Calculated properties

NbTaLiNaO6 (R3, no. 146)
functional: DFT-PBE
unit cell volume (hexagonal axes): 352.4 Å³
number of formula units Z: 3

scandium(III) selenide (R-3c, no. 167)
functional: OFR2
unit cell volume (hexagonal axes): 712.2 Å³
number of atoms in the cell: 30

Al2Ni3Y (P6/mmm, no. 191)
functional: DFT-r2SCAN
unit cell volume (18 atoms): 265.3 Å³

alpha-cesium chloride
functional: DFT-r2SCAN
unit cell volume: 71.46 Å³
number of atoms in the cell: 2

Pb3Bi(PO4)3 (Cc)
functional: DFT-HSE06
unit cell volume: 1151 Å³
number of atoms in the cell: 76

AgDyTe2 (P-42_1m, no. 113)
functional: DFT-HSE06
unit cell volume (Z = 2): 237.8 Å³

NiCaO2 (Pmmn, no. 59)
functional: r²SCAN+U
unit cell volume: 94.24 Å³
number of atoms in the cell: 8
volume per atom: 11.78 Å³

Ir2CaGeSi (I4mm, no. 107)
functional: DFT-r2SCAN
unit cell volume (10 atoms): 172.7 Å³
volume per atom: 17.27 Å³

WHf3O8 (Immm, no. 71)
functional: r²SCAN+D3(BJ)-ATM
unit cell volume (Z = 2): 293.1 Å³
volume per atom: 12.21 Å³

AlCdInO4 (R3m, no. 160)
functional: MACE-MPA-0 (machine-learned potential)
unit cell volume (hexagonal axes, Z = 3): 266.4 Å³

Al2CuRh (P4/mmm, no. 123)
functional: HSE03
unit cell volume (Z = 1): 52.79 Å³
volume per atom: 13.20 Å³

Mg5SSe3Te (Imm2, no. 44)
functional: DFT-PBE
unit cell volume: 549.5 Å³
number of formula units Z: 2
volume per atom: 27.47 Å³

GaNbTe2 (P-3m1)
functional: PET-OMAD-S (machine-learned potential)
unit cell volume (Z = 1): 96.91 Å³
volume per atom: 24.23 Å³

Zr5Ge3 (P6_3/mcm, no. 193)
functional: DFT-r2SCAN
unit cell volume: 317.8 Å³
number of atoms in the cell: 16
volume per atom: 19.86 Å³

TaRh2Ge (Cmcm, no. 63)
functional: DFT-r2SCAN
unit cell volume: 243.0 Å³
number of atoms in the cell: 16

C16H8Cl2N6NiO4 (P-1, no. 2)
functional: r²SCAN+rVV10
unit cell volume: 372.6 Å³
number of formula units Z: 1